First-principles data

Calculations on orthorhombic Ca2S2Se2Sn (space group Pbam, #55) with DFT (r2SCAN) yield a volume of the conventional unit cell (Z = 2) of 343.6 Å³ and a volume per atom of 24.54 Å³.